Simulation summary

We ran DFT-r2SCAN on the (041) face of Er-Ni-Sn compound ErNiSn4 [Cmmm, orthorhombic] (without spin polarization) and found that its work function Φ is 4.1 eV.
When the barium iron fluoride BaFe2F7 [P-1, triclinic] is calculated with r²SCAN+U, the C44 is 33.1 GPa, the C55 is 29.7 GPa, the C66 is 29.2 GPa, the C14 is -4.0 GPa, the C15 is 1.2 GPa and the C16 is 4.5 GPa.
We ran r²SCAN+rVV10 shifted to the HSE06 gap on C7H5N3O [P21/c, monoclinic] and found that its n (λ = 589 nm, E at 21° to a) is 1.55, its n (E ∥ b, λ = 589 nm) is 1.99 and its refractive index at 589 nm at 22° to the c axis is 2.25.
When the (110) face of La-Au-In compound La4AuIn12 [Im-3m, cubic] is calculated with DFT-r2SCAN, the specific surface energy is 0.8 J/m2.
When the tantalum chromium nitride Ta3Cr3N [Fd-3m, cubic] is calculated with DFT-r2SCAN, the magnetic moment is 0.1 μB/atom.
We ran r²SCAN+U on the protactinium plutonium fluoride PaPu2F11 [Ibam, orthorhombic] and found that its Pa atomic magnetic moment μ(Pa) is 0.08 μB and its Pu atomic magnetic moment μ(Pu) is 4.31 μB.
We ran rev-vdW-DF2 on the yttrium silver sulfide YAgS2 [P2/m, monoclinic] (remark: doubtful: it includes the strain energy of another functional's geometry) and found that its formation energy is -1.5 eV per atom.
When Y2CuSi3 [Fmmm] is calculated with DFT-r2SCAN, the formation energy is -0.8 eV per atom.
We ran r²SCAN+U on Rb2CrO3 [P21/m] and found that its shear modulus is 16 GPa and its tensile modulus is 41 GPa.
We ran r²SCAN+D3(BJ)-ATM+SOC on the Nb-Pd compound NbPd2 [Immm, orthorhombic] (uniaxial strain ε = +3% along [100]) and found that its mean density of states in a window of roughly ±0.2 eV centred on EF is 0.593 states/eV per atom and its average vF is 5.146 10⁵ m/s.
When the (201) surface of BaSrTi2O6 [P4/mmm] is calculated with DFT-r2SCAN, the specific surface energy is 1.2 J/m2.
We ran DFT-r2SCAN on quasi-skutterudite Ce3Ru4Sn13 and found that its magnetic moment is 0.0 μB/atom.
When the Sc-Ru-Cu-In compound Sc4Ru2CuIn [R-3m, rhombohedral] is calculated with DFT-r2SCAN, the magnitude of e²qQ/h at the In site is 22.2 MHz and the highest In NQR frequency is 3.69 MHz.
We ran DFT-r2SCAN on AsCu2O7V [Cm, monoclinic] and found that its C44 is 58.8 GPa, its C55 is 39.4 GPa, its C66 is 22.2 GPa, its C15 is 19.3 GPa, its C25 is 24.6 GPa and its C35 is 41.3 GPa.
When the nickel aluminum germanide Ni4Al3Ge [R3, rhombohedral] is calculated with DFT-r2SCAN, the spectral width of the hyperbolic region is 0.00 eV, the C* is 2, the CIELAB L* is 77, the color coordinate a* is 2, the CIELAB yellow-blue coordinate b* is 0.0 and the minimum plasma energy over polarizations is 4.02 eV.
When Ca vacancy in Ba3CaSi2 [Ibam] is calculated with r²SCAN with HSE06 band edges (remark: further charges may be stable), the transition level ε(2−/3+) measured from the VBM is 0.09 eV and the transition level ε(2−/3+) measured down from the CBM is 0.25 eV.
We ran r²SCAN+rVV10 on the Bi2Ru2O7 (111) [Fd-3m]/GeTe (111) [Fm-3m] interface (remark: this method failed a lab check: work of separation) and found that its work of separation is 0.99 J/m2.
When the strontium magnesium nickel hydride SrMgNiH4 [P213, cubic] is calculated with DFT-r2SCAN, the compression modulus is 52 GPa.
We ran r²SCAN+rVV10 with HSE06 band edges on a vacant Rb site (VRb) in rubidium cadmium chloride [Pnma, orthorhombic] (remark: further charges may be stable) and found that its spectral width of the emission at T = 300 K (e⁻ capture, initial q = 0) is 0.71 eV.
When the Hf-V-Ru compound Hf2V3Ru [P63/mmc, hexagonal] is calculated with DFT-r2SCAN, the volume per atom is 16 Å³ per atom.
We ran DFT-r2SCAN on the zirconium niobium gallium carbide Zr2Nb4Ga3C3 [C2/c, monoclinic] and found that its ρλ along the worst axis is 50.9 ×10⁻¹⁶ Ω m².
We ran rVV10 on Br2H5N [Imm2, orthorhombic] (with the lattice vectors of H5NCl2) and found that its lowest optical-branch frequency at the BZ center (negative for an imaginary mode) is 69.97 cm-1.
We ran MACE-MPA-0 (machine-learned potential) on the Hf-Nb-Mo compound HfNb2Mo3 [Cmmm, orthorhombic] and found that its compression modulus is 227 GPa.
When InS [Pnnm] is calculated with DFT (LDA) (remark: doubtful: it relaxed to a cell whose proportions differ from the given one's by over 8%), the calculated energy band gap is 0.7 eV. Experiment gives it a band gap of 1.9 eV (orthorhombic).